First-principles data

formula; symmetry; system; method; remark; result
trigonal thallium tin fluoride (Tl₂SnF₆); P-3m1, no. 164; p-type transport; HSE06 with spin–orbit coupling; -; "Seebeck coefficient at 300 K (doping 1e+18 per cm³) 826 μV/K; Seebeck coefficient at 300 K (doping 1e+19 per cm³) 628 μV/K; Seebeck coefficient at 300 K (doping 1e+20 per cm³) 429 μV/K; Seebeck coefficient at 300 K (doping 1e+21 per cm³) 228 μV/K"
sulvanite-type Cu₃VTe₄; -; -; r2SCAN's bands fitted to HSE06's (with spin-orbit coupling); -; band gap of the bands used, in HSE06 with spin-orbit coupling 1.00 eV
LaOBr; P4/nmm; at 300 K; DFT-r2SCAN; -; "lattice thermal conductivity 5.0 W/(m K); isotopically pure lattice thermal conductivity 5.1 W/(m K); lattice thermal conductivity in 100 nm grains 4.0 W/(m K); lattice thermal diffusivity 3.0 mm²/s; isochoric heat capacity 1.71 MJ/(m³ K); heat capacity weighted anharmonic linewidth percent of frequency 1.9"
inverse trirutile Cr2WO6; P42/mnm; (110) surface, ending in O (out of 3 O) over 2 O (out of 3 O) and Cr4W2O6; r2SCAN+U; -; moment within spheres of topmost atoms (Cr) 2.33 μB
TaCr7; I4/mmm; -; DFT-r2SCAN; -; "density 9.277 g/cm³; mean distance to the nearest neighbour 2.492 Å; lattice constant a 4.092 Å; lattice constant c 11.65 Å; mean distance from the Ta site to its 8 nearest neighbours 2.549 Å"
tetragonal lanthanum magnesium gallium nitride (La₂MgGaN); P4/mmm, no. 123; -; DFT-r2SCAN; -; "colour CIELAB (L*) 76; colour CIELAB (a*) 2; colour CIELAB (b*) 2; colour CIELAB (C*) 3"
tetragonal InBN₂; P-4m2, no. 115; under uniaxial strain of +3% in the [001] direction; mBEEF; -; "energy relative to the unstrained cell 9.167 meV/atom; uniaxial stress, positive in tension 10.32 GPa"
CuZnO2; P3m1; -1% uniaxial strain along [1-100]; DFT-r2SCAN; -; mean transverse strain 0.396 %
intermetallic RhPd; -; (0001) thin film, ~9 Å thick ({0001} of the parent hexagonal lattice), outermost Pd replaced by Au; DFT-PBEsol; -; mean distance to the nearest neighbour 2.662 Å
HfTe; P4/nmm; spin-orbit: if heavy; Eliashberg theory (on r2SCAN's linear response, with PBEsol's spin-orbit correction); -; "superconducting temperature by isotropic Eliashberg theory 0.4 K; superconducting temperature by anisotropic Eliashberg theory in r2SCAN, with any correction for spin-orbit coupling 0.7 K; electron-phonon coupling λ 0.46; logarithmic mean energy of the phonons that couple in r2SCAN, with any correction for spin-orbit coupling 9.7 meV; Sommerfeld coefficient γ in r2SCAN, with any correction for spin-orbit coupling 3.78 mJ/(mol K²); London penetration depth without defects in r2SCAN, with any correction for spin-orbit coupling 119 nm"
trigonal lead yttrium iodide (PbY₂I₂); P-3m1, no. 164; -; r2SCAN+rVV10; -; "hole mass (in the ab plane) 0.54 m_e; hole mass (along c) 8.2 m_e"
NdPdSn; Pnma; -; DFT-r2SCAN; -; resistivity times mean free path along worst axis 26.0 ×10⁻¹⁶ Ω m²
tetragonal intermetallic NbPd(110) slab; P4/mmm, no. 123; 11.8 Å thick; BLYP; -; calculated band gap 0.00 eV
a-SiO₂/largely crystalline HfO₂ with a layer of (Ba,Sr)Ox, Ba:Sr = 50:50; -; -; DFT-r2SCAN; a learned potential made the glass; "threshold shift -1.174 V; added thickness 2.810 Å; energy per cation from its crystalline oxide -1.276 eV"
tetragonal intermetallic RhPd₃Cu₁₂; P4/mmm, no. 123; -; DFT-r2SCAN; -; "mean Bader charge (Rh) -0.39 e; mean Bader charge (Pd) -0.40 e; mean Bader charge (Cu) 0.13 e"
CrS2; Fd-3m; -; DFT (LDA); -; "density of states within about 0.4 eV of the Fermi level 0.760 states/eV per atom; spin polarisation near the Fermi level 73.58 %; largest spin moment on one atom 2.066 μB"